Simulation summary

| crystal | symmetry | theory | result |
|---|---|---|---|
| HfZr4C5 | I4/mmm | PBEsol with spin–orbit coupling | Drude plasma frequency in the a direction 3.0 eV; plasma frequency ωp along c 3.0 eV |
| HfV2O6 | C2/m | r2SCAN+U shifted to the HSE06 gap | refractive index in the long-wavelength limit 2.03; optical permittivity ε_opt 4.13; n at 589 nm 2.10; optical birefringence (λ → ∞) 0.150; optical anisotropy Δn (589 nm) 0.164; Abbe number 18 |